Simulation summary

monoclinic thallium zirconium bromide Tl2ZrBr6 (No. 12) by PET-MAD-S 1.6 (machine-learned potential) -> cell volume V (Z = 2) 598.3 Å³, volume per atom 33.24 Å³
Cd3ZnSe4 (P21) by PET-OMAD-S+D3(BJ) (machine-learned potential) -> cell volume V 411.5 Å³, number of formula units Z 2